Calculations on W₃MoTe₂Se₆ (space group P-6m2) with r2SCAN+rVV10 yield an electron density of states mass of 2.0 m_e, an effective density of conduction states at 300 K of 7.2e+19 per cm³, a distance to the next conduction band of 0.00 eV, a hole mass of 0.92 m_e, a hole density of states mass of 2.4 m_e and an effective density of valence states at 300 K of 9.4e+19 per cm³.

With r²SCAN, we obtain for Zr8Ni9Sn8 (space group F-43m) a density of 7.93 g/cm³, a cohesive energy of 5.23 eV/atom and a states at Fermi level of 0.157 per eV per atom.